With r2SCAN, we obtain for intermetallic LaRh₃Sn₂ (Imma) a mean La Bader volume of 22.9 Å³, a mean Rh Bader volume of 20.7 Å³ and a mean Sn Bader volume of 18.0 Å³.
With r2SCAN, we obtain for L12 ScPd₃ a mean Sc Bader volume of 9.9 Å³ and a mean Pd Bader volume of 17.6 Å³.
Calculations on strontium gold antimonide (Sr₂Au₃Sb) (Fmmm) with r2SCAN yield a mean Sr Bader volume of 19.3 Å³, a mean Au Bader volume of 29.8 Å³ and a mean Sb Bader volume of 33.4 Å³.
With r2SCAN, we obtain for Li2TlBi3S6 (C2/m) a mean Li Bader volume of 4.3 Å³, a mean Tl Bader volume of 27.3 Å³, a mean Bi Bader volume of 22.5 Å³ and a mean S Bader volume of 31.4 Å³.
With r2SCAN, we obtain for intermetallic LaIr₂Ga₃ (Cmcm) a mean La Bader volume of 22.1 Å³, a mean Ir Bader volume of 21.9 Å³ and a mean Ga Bader volume of 14.6 Å³.
Calculations on TiTaSi (Fddd) with r2SCAN yield a mean Ti Bader volume of 11.3 Å³, a mean Ta Bader volume of 18.2 Å³ and a mean Si Bader volume of 17.8 Å³.
Calculations on Sr3Ag7Ga2 (R-3m) with r2SCAN yield a mean Sr Bader volume of 20.3 Å³, a mean Ag Bader volume of 24.2 Å³ and a mean Ga Bader volume of 19.1 Å³.
Calculations on intermetallic ScPdGa₂ (Cmcm) with r2SCAN yield a mean Sc Bader volume of 11.6 Å³, a mean Pd Bader volume of 21.2 Å³ and a mean Ga Bader volume of 17.1 Å³.
With r²SCAN+rVV10, we obtain for La2ZnSe4 (Fd-3m) a mean La Bader volume of 21.9 Å³, a mean Zn Bader volume of 16.1 Å³ and a mean Se Bader volume of 37.5 Å³.
With r²SCAN+rVV10, we obtain for C8H16O4 (I4) a mean C Bader volume of 7.5 Å³, a mean H Bader volume of 6.3 Å³ and a mean O Bader volume of 12.8 Å³.
Calculations on magnesium cobalt germanide (MgCoGe₂) (Cmcm) with r2SCAN yield a mean Mg Bader volume of 6.0 Å³, a mean Co Bader volume of 15.5 Å³ and a mean Ge Bader volume of 19.4 Å³.
With r2SCAN, we obtain for La2NiPt3Sb4 (P-4m2) a mean La Bader volume of 22.9 Å³, a mean Ni Bader volume of 16.1 Å³, a mean Pt Bader volume of 24.5 Å³ and a mean Sb Bader volume of 22.4 Å³.
Calculations on ZrFeGe2 (Pbam) with r2SCAN yield a mean Zr Bader volume of 14.3 Å³, a mean Fe Bader volume of 12.3 Å³ and a mean Ge Bader volume of 18.5 Å³.
With r2SCAN, we obtain for Rb2Cr2O7 (P-1) a mean Rb Bader volume of 25.9 Å³, a mean Cr Bader volume of 7.4 Å³ and a mean O Bader volume of 18.3 Å³.
Calculations on C₁₂H₁₇NO₃ (P1̄) with r²SCAN+rVV10 yield a mean C Bader volume of 9.5 Å³, a mean H Bader volume of 6.5 Å³, a mean O Bader volume of 16.0 Å³ and a mean N Bader volume of 8.6 Å³.
With r2SCAN, we obtain for SrPbSiO₄ (P2₁2₁2₁) a mean Sr Bader volume of 16.2 Å³, a mean Pb Bader volume of 22.7 Å³, a mean Si Bader volume of 2.8 Å³ and a mean O Bader volume of 15.2 Å³.